{"compound": "BaIn2Te4", "space_group": "P4/nbm", "method": "r2SCAN+rVV10 and r2SCAN", "strongest infrared line [cm-1]": 148, "strongest infrared line's intensity [km/mol]": 431, "total infrared intensity [km/mol]": 991, "highest polar longitudinal frequency [cm-1]": 195}